N on the O site in Ruddlesden–Popper Ba3Sn2O7 (Wyckoff site 8g, x = 0, y = 0.5, z = 0.1) was studied in r2SCAN with HSE06 band edges, where its trap level Et − Ev (+/0) equals 1.24 eV, its trap depth Ec − Et (+/0) equals 2.30 eV, its trap level Et − Ev (0/−) equals 2.33 eV and its trap depth Ec − Et (0/−) equals 1.21 eV.

Within r2SCAN with HSE06 band edges, C on the O site in orthorhombic barium titanate (reduced coordinates (0.5, 0.24, 0.27), position 4e) (remark: By its imaginary polar vibration the perfect crystal would distort at 0 K, and these numbers are for the undistorted form) is found to have a trap level Et − Ev (−/2−) of 2.58 eV and a trap depth Ec − Et (−/2−) of 1.16 eV.

Within DD-RSH-CAM, Li on Mg's site in antifluorite Mg2Sn (Fm-3m) is found to have a trap level Et − Ev (0/−) of 0.01 eV and a trap depth Ec − Et (0/−) of 0.07 eV.

Within r2SCAN with HSE06 band edges, an O-site vacancy in Hf3TiO8 (P-1) (Wyckoff position 2i (0.43, 0.66, 0.92)) (remark: further charges may be stable) is found to have a trap level Et − Ev (2+/+) of 3.70 eV, a trap depth Ec − Et (2+/+) of 0.89 eV, a trap level Et − Ev (+/0) of 3.98 eV and a trap depth Ec − Et (+/0) of 0.61 eV.

Within r2SCAN with HSE06 band edges, As vacancy in Ca2BiO2(AsO4) (Cmc21) (remark: further charges may be stable) is found to have a trap level Et − Ev (2+/+) of 0.76 eV, a trap depth Ec − Et (2+/+) of 3.77 eV, a trap level Et − Ev (+/0) of 1.40 eV, a trap depth Ec − Et (+/0) of 3.13 eV, a trap level Et − Ev (0/2−) of 1.89 eV and a trap depth Ec − Et (0/2−) of 2.64 eV.

Within HSE06, Si on the Sb site in BaBiSbO6 (P-31c) is found to have a trap level Et − Ev (0/−) of 1.55 eV and a trap depth Ec − Et (0/−) of 1.81 eV.

Within r2SCAN, a vacancy–Li defect pair (V_Ga–Li_Zn) in IGZO (InGaZnO4) (P2/m) (modeled as an ordered alloy) (remark: Li_Zn–v_Ga(0) can rearrange into a lower defect; the host may rearrange around Li_Zn–v_Ga(-1); Li_Zn–v_Ga can rearrange into a lower defect) is found to have a trap level Et − Ev (0/−) of 0.75 eV.

N on the O site in Ge(SeO3)2 (P2_1/c) (reduced coordinates (0.28, 0.16, 0.98), position 4e) was studied in HSE06, where its trap level Et − Ev (0/−) equals 2.51 eV and its trap depth Ec − Et (0/−) equals 3.32 eV.

Within r2SCAN with HSE06 band edges, Fe on Cd's site in CdBe2Se3 (Fdd2) is found to have a trap level Et − Ev (+/0) of 0.71 eV, a trap depth Ec − Et (+/0) of 2.63 eV, a trap level Et − Ev (0/−) of 2.52 eV and a trap depth Ec − Et (0/−) of 0.83 eV.

Interstitial Al in zinc-blende AlP (F-43m) was studied in r2SCAN with HSE06 band edges, where its trap level Et − Ev (+/0) equals 2.24 eV and its trap depth Ec − Et (+/0) equals 0.05 eV.

Within r2SCAN with HSE06 band edges, Sb on the Sn site in zinc orthostannate (Zn2SnO4) (Cmmm) (remark: further charges may be stable) is found to have a trap level Et − Ev (+/0) of 2.47 eV and a trap depth Ec − Et (+/0) of 0.01 eV.

A Sn-site vacancy in ZnSnAsP (I2_12_12_1) was studied in HSE06 (remark: further charges may be stable), where its trap level Et − Ev (2+/0) equals 0.05 eV and its trap depth Ec − Et (2+/0) equals 1.08 eV.